When AuPt$_5$Zn$_2$ (Pbam, No. 55) is calculated with r²SCAN, the resistivity times mean free path along worst axis is 12.8 ×10⁻¹⁶ Ω m².

When Au$_2$Ba$_8$Pt$_3$ (C2/m, No. 12) is calculated with r²SCAN, the resistivity times mean free path along worst axis is 87.2 ×10⁻¹⁶ Ω m².

We ran r²SCAN on Ge$_4$Hf$_2$Ni$_4$Zr (Immm, No. 71) and found that its resistivity times mean free path along worst axis is 74.1 ×10⁻¹⁶ Ω m².

When AgAu$_3$Mg$_4$Sr$_2$ (P-4m2, No. 115) is calculated with r²SCAN, the resistivity times mean free path along worst axis is 24.4 ×10⁻¹⁶ Ω m².

When Ag$_3$Au$_2$Pd$_4$ (C2/m, No. 12) is calculated with r²SCAN, the resistivity times mean free path along worst axis is 16.4 ×10⁻¹⁶ Ω m².

We ran r²SCAN on CoIn$_3$Sc$_3$Sn$_2$ (P-62m, No. 189) and found that its resistivity times mean free path along worst axis is 42.5 ×10⁻¹⁶ Ω m².

We ran r²SCAN on LaPdY$_2$ (P4/mmm, No. 123) and found that its resistivity times mean free path along worst axis is 37.0 ×10⁻¹⁶ Ω m².

We ran r2SCAN+rVV10 on Hf$_2$InTe$_4$ (P2/m, No. 10) and found that its resistivity times mean free path along worst axis is 253 ×10⁻¹⁶ Ω m².

We ran r²SCAN on AuC$_2$STi$_4$ (P-6m2, No. 187) and found that its resistivity times mean free path along worst axis is 24.2 ×10⁻¹⁶ Ω m² and its spin polarisation of current is 9 %.

When Al$_{10}$Ru$_2$Sr (Cmcm, No. 63) is calculated with r²SCAN, the resistivity times mean free path along worst axis is 35.6 ×10⁻¹⁶ Ω m².

We ran r²SCAN on Al$_4$La$_3$Pd$_2$ (C2/m, No. 12) and found that its resistivity times mean free path along worst axis is 23.8 ×10⁻¹⁶ Ω m².

We ran r²SCAN on MgNi$_4$Sn$_3$Y$_2$ (P-4m2, No. 115) and found that its resistivity times mean free path along worst axis is 22.5 ×10⁻¹⁶ Ω m².